{"compound": "dizirconium silicide (Zr2Si)", "space_group": "I4/mcm", "lab value": "melting point = 1925 °C (incongruent (peritectic))", "method": "PET-MAD corrected by r2SCAN, by thermodynamic integration", "melting point by a potential corrected by DFT [K]": 2393, "heat of fusion by a potential corrected by DFT [kJ/mol]": 117.9, "change of volume on melting by a potential corrected by DFT [%]": 6.7}